Simulation summary

compound & space group & theory & remark & Pugh ratio (K/G) & v$_{l}$ [km/s] & shear-wave speed c$_{s}$ [km/s] & Debye sound velocity v$_{D}$ [km/s] & θ$_{Debye}$ [K] & minimum lattice thermal conductivity κ$_{min}$ [W/m-K] \\
\hline
Cu$_{3}$MgScSe$_{4}$ & #215 & DFT (r2SCAN) & - & 2.68 & 4.41 & 2.20 & 2.47 & 263 & 0.63 \\
FeS$_{6}$Ta$_{2}$ & #8 & r2SCAN+rVV10 & - & 1.76 & 3.84 & 2.18 & 2.43 & 274 & 0.66 \\
Ga$_{2}$InN$_{3}$ & #9 & DFT (r2SCAN) & - & 1.98 & 6.71 & 3.69 & 4.11 & 525 & 1.4 \\
BaRuZn3 & Pm-3m & DFT (r2SCAN) & metallic, and in good metals electrons carry most of the heat & 2.52 & 4.09 & 2.09 & 2.34 & 245 & 0.57 \\
BrITl & #139 & r2SCAN+rVV10 & - & 2.99 & 1.93 & 0.93 & 1.04 & 92 & 0.19 \\
Ca$_{3}$N$_{6}$YZr$_{2}$ & #12 & DFT (r2SCAN) & metallic, and in good metals electrons carry most of the heat & 1.54 & 7.81 & 4.61 & 5.11 & 633 & 1.6 \\
Ge$_{2}$PdPt & #11 & DFT (r2SCAN) & metallic, and in good metals electrons carry most of the heat & 2.43 & 4.45 & 2.29 & 2.57 & 302 & 0.78 \\
Zn2TeSe & P-4m2 & r2SCAN+rVV10 & - & 2.18 & 4.14 & 2.21 & 2.47 & 250 & 0.55 \\
Ga$_{8}$Mg$_{2}$Ni & #123 & DFT (r2SCAN) & metallic, and in good metals electrons carry most of the heat & 3.33 & 4.05 & 1.88 & 2.11 & 246 & 0.66 \\
ClRe$_{3}$Se$_{4}$ & #2 & r2SCAN+rVV10 & - & 1.62 & 2.80 & 1.63 & 1.81 & 191 & 0.43 \\
CuGaIrMg$_{3}$Y$_{3}$ & #174 & DFT (r2SCAN) & metallic, and in good metals electrons carry most of the heat & 2.20 & 4.44 & 2.36 & 2.64 & 282 & 0.66 \\
FeMn$_{3}$O$_{8}$ & #186 & r2SCAN+U & - & 1.72 & 7.22 & 4.13 & 4.59 & 628 & 1.8 \\
Ba$_{5}$FSi$_{3}$ & #140 & DFT (r2SCAN) & metallic, and in good metals electrons carry most of the heat & 1.73 & 3.50 & 2.00 & 2.22 & 206 & 0.41 \\
ScRhSb2 & P-3m1 & DFT (r2SCAN) & metallic, and in good metals electrons carry most of the heat & 2.13 & 4.80 & 2.58 & 2.88 & 305 & 0.70 \\
KNaO$_{7}$S$_{2}$ & #2 & DFT (r2SCAN) & - & 2.11 & 4.12 & 2.22 & 2.48 & 307 & 0.82 \\
CuGaPdRh & #216 & DFT (r2SCAN) & metallic, and in good metals electrons carry most of the heat & 2.60 & 5.28 & 2.66 & 2.99 & 375 & 1.1 \\
Ir$_{3}$LaRh$_{2}$ & #191 & DFT (r2SCAN) & metallic, and in good metals electrons carry most of the heat & 2.47 & 4.84 & 2.48 & 2.78 & 319 & 0.81 \\
KTeF$_{5}$ (potassium pentafluorotellurate) & #57 & DFT (r2SCAN) & - & 1.70 & 2.77 & 1.59 & 1.77 & 203 & 0.50 \\
Rh6CuGa5 & Cmmm & DFT (r2SCAN) & metallic, and in good metals electrons carry most of the heat & 2.41 & 5.58 & 2.88 & 3.23 & 405 & 1.1 \\
Cu$_{3}$Ga$_{3}$Se$_{8}$Si & #81 & DFT (r2SCAN) & - & 1.91 & 4.34 & 2.41 & 2.68 & 283 & 0.64 \\
MgO$_{6}$PtY$_{2}$ & #146 & DFT (r2SCAN) & - & 2.15 & 5.52 & 2.96 & 3.30 & 430 & 1.2 \\
LaPt$_{2}$ScZn$_{2}$ & #164 & DFT (r2SCAN) & metallic, and in good metals electrons carry most of the heat & 5.27 & 3.60 & 1.40 & 1.59 & 175 & 0.49 \\
Ca3Rh7Ga2 & R-3m & DFT (r2SCAN) & metallic, and in good metals electrons carry most of the heat & 2.30 & 5.30 & 2.78 & 3.11 & 358 & 0.91 \\
Hf$_{2}$Sc$_{3}$Si$_{4}$ & #92 & DFT (r2SCAN) & metallic, and in good metals electrons carry most of the heat & 1.61 & 6.00 & 3.50 & 3.88 & 437 & 1.0 \\